Simulation summary

- chalcopyrite copper gallium telluride (I$\bar{4}$2d): optB88-vdW volume of the unit cell 462.7 Å³, number of formula units Z 4, volume per atom 28.92 Å³
- CoWN$_{2}$ (P6$_{3}$mc): r²SCAN (remark: not the ground state) volume of the unit cell 83.07 Å³, number of formula units Z 2
- Pt$_{3}$Ni$_{2}$Ge$_{2}$Si$_{3}$ (Cmmm): PBE+D3(BJ) volume of the unit cell (20 atoms) 290.8 Å³
- copper: revPBE volume of the unit cell 49.00 Å³, number of atoms in the cell 4
- Mo$_{2}$VSe$_{2}$Te$_{4}$ (P3m1): r2SCAN+rVV10 volume of the unit cell (9 atoms) 223.1 Å³
- Ba2Ni2Cu (R-3m): r2SCAN+rVV10 volume of the unit cell (hexagonal axes) 416.1 Å³, number of atoms in the cell 15, volume per atom 27.74 Å³
- Au2UTe6 (I4/mmm): r2SCAN+rVV10 volume of the unit cell 492.7 Å³, number of atoms in the cell 18
- Y$_{3}$LiAl$_{3}$Ge$_{2}$ (P$\bar{6}$2m): r²SCAN volume of the unit cell 180.0 Å³, number of formula units Z 1
- germanium dioxide (Pbcn): HSE volume of the unit cell 331.6 Å³, number of atoms in the cell 36
- MgCo$_{6}$Si$_{6}$ (P6/mmm): GGA-PBEsol volume of the unit cell 150.4 Å³, number of atoms in the cell 13
- LiBaP (P4/nmm): r²SCAN volume of the unit cell (Z = 2) 148.1 Å³
- KSrCaBiO$_{5}$ (Imm2): r²SCAN volume of the unit cell 292.2 Å³, number of formula units Z 2